DFT results

When CrTi4NbN6 (chromium titanium niobium nitride) (P-3m1, No. 164) is calculated with HSEsol (remark: another spin order may be lower), the magnetic moment is 1.91 μB/formula unit.
When Ag2CuPS4 (P-42m) is calculated with HSE, the magnetic moment per formula unit is 0.00 μB.
When U3Sb4 (I-43d) is calculated with PBEsol+SOC, the magnetic moment is 5.20 μB/formula unit.
When Gd5Sc3O12 (gadolinium scandium oxide) (I2_12_12_1, No. 24) is calculated with r²SCAN, the magnetic moment is 7.0 μB/formula unit.
When BNH2 (Pmc21) is calculated with r2SCAN+rVV10, the total magnetic moment per formula unit is 0.00 μB.
When silicon nitride imide (Cmc2_1, No. 36) is calculated with HSE, the magnetic moment is 0.00 μB per formula unit.
We ran GGA-PBE on SnGe4Te5 (R3m, No. 160) and found that its net magnetic moment is 0.00 μB/formula unit.
We ran GGA-PBE on CoCuIn2 (P4/mmm) (remark: not the ground state) and found that its magnetic moment is 0.69 μB per formula unit.
When Cr2SiOSe4 (Pmma) is calculated with r2SCAN+rVV10, the total spin moment per formula unit is 0.00 μB.
When ScTaO3(SO4) (C2/c, No. 15) is calculated with r2SCAN+rVV10, the magnetic moment is 0.00 μB/formula unit.
We ran r²SCAN on Cs3WO3N (P2_13, No. 198) and found that its total spin moment is 0.00 μB/formula unit.
When KLiZnSe2 (potassium lithium zinc selenide) (I-4m2, No. 119) is calculated with r2SCAN+rVV10, the magnetic moment is 0.00 μB per formula unit.
We ran r²SCAN on SrCu3Cr4O12 (strontium copper chromium oxide) (Im-3, No. 204) (remark: other calculations of this phase find no net moment) and found that its magnetic moment is 5.0 μB per formula unit.
When Ba15MgHf4Ti12O48 (Cm, No. 8) is calculated with HSE, the total magnetic moment per formula unit is 0.00 μB.
We ran r²SCAN on CaGe3Se4 (Pm, No. 6) and found that its total spin moment per formula unit is 0.00 μB.
We ran rev-vdW-DF2 on RbSnF3 (rubidium tin fluoride) (R-3, No. 148) and found that its magnetic moment is 0.00 μB per formula unit.